Computed values

r2SCAN with HSE06 band edges gives Al_Si in trigonal LaSiBO₅ (space group P3₁) (remark: further charges may be stable) an emission width at 300 K (electron capture at charge 0) of 0.74 eV.